{"formula": "SnAuScLi", "sg": "F-43m", "xc": "PBEsol", "cell volume (16 atoms) [Å³]": 289.8, "volume per atom [Å³]": 18.11}
{"formula": "C8H24Ga2N2", "sg": "P21/c", "xc": "vdW-DF3-opt1", "cell volume (72 atoms) [Å³]": 615.6}
{"formula": "InGa7O12", "sg": "P-1", "xc": "r²SCANh", "cell volume [Å³]": 433.2, "number of atoms in the cell": 40}
{"formula": "MgGeN2", "sg": "R3m", "xc": "r2SCAN", "cell volume (hexagonal axes) [Å³]": 143.5, "number of atoms in the cell": 12}